Computed values

| compound | space group | case | theory | remark | result | experimental value |
|---|---|---|---|---|---|---|
| BiInNbO6 | P42nm | - | r2SCAN meta-GGA | - | states at the Fermi level per eV per atom of its element (Bi 6s) 0.36; states at the Fermi level per eV per atom of its element (Bi 6p) 0.028; states at the Fermi level per eV per atom of its element (In 5s) 0.010; states at the Fermi level per eV per atom of its element (In 5p) 0.014; states at the Fermi level per eV per atom of its element (Nb 4d) 0.18; states at the Fermi level per eV per atom of its element (O 2p) 0.15 | - |
| Mg7Ag2 | P-3m1 | - | r2SCAN meta-GGA | - | resistivity times mean free path along worst axis 16.3 ×10⁻¹⁶ Ω m² | - |
| Al2CoCuRu2Ti2 | P-4m2, tetragonal | P-4m2 ordering, 100% unlike pairs | SOGGA | - | density of states within about 0.4 eV of the Fermi level 0.563 states/eV per atom | - |
| B2O5Sn2 | P1, triclinic | - | r2SCAN meta-GGA | - | refractive indices for light polarised (at θ = 78° from z and φ = −163° from x) 2.044; refractive indices for light polarised (at θ = 46° from z and φ = 96° from x) 2.071; refractive indices for light polarised (at θ = 46° from z and φ = −61° from x) 2.097 | - |
| Ag2Au3Cu | C2/m, monoclinic | +3% [010] uniaxial strain | EAM (force field) | - | lowest optical phonon at the zone centre (negative if imaginary) 70.28 cm⁻¹ | - |
| Tl3Ac2PuS6 | C2/m | - | r²SCAN+rVV10 | - | energy above hull 38 meV/atom; cohesive energy 4.72 eV/atom; density 7.05 g/cm³; formation energy with spin-orbit coupling -1.600 eV/atom | - |
| HfGe2 | P6222 | - | HSE06 hybrid DFT | - | calculated band gap 0.0 eV | HfGe2 (Cmcm): band gap 0 eV (a metal, no gap) |
| Li2MgSi | P-43m, cubic | - | r2SCAN meta-GGA | - | distance to the next valence band 0.02 eV | - |
| germanium(II) selenide | R-3m, rhombohedral | hole carriers | r²SCAN+SOC | The undoped crystal's own electrons and holes change the coefficient by 10 μV/K or more up to 10¹⁹ per cm³ at 300 K, up to 10²⁰ at 600 K and up to 10²⁰ at 900 K, and the second set's often at heavier doping and lower temperature too. Those values, of which some even have their sign reversed, hang on the gap, and on giving electrons and holes the same relaxation time. r2SCAN usually makes a gap too narrow. HSE06 gives these bands a gap of 0.19 eV | Seebeck coefficient at 300 K (doping 1e+18 per cm³) -93 μV/K; Seebeck coefficient at 300 K (doping 1e+19 per cm³) 16 μV/K; Seebeck coefficient at 300 K (doping 1e+20 per cm³) 81 μV/K | - |
| Mn4NiZnN2 | P-6m2 | - | r2SCAN meta-GGA | - | net magnetic moment 0.0 μB per atom | - |
| Cu3GaS4 | Pmn21 | - | r2SCAN meta-GGA | - | shear modulus 27 GPa; Young's modulus 74 GPa | - |
| GaLaNPd | P4/nmm, tetragonal | neutral vacant Pd site, 32-atom supercell | DFT (PBEsol) | - | density of states within about 0.4 eV of the Fermi level 0.363 states/eV per atom | - |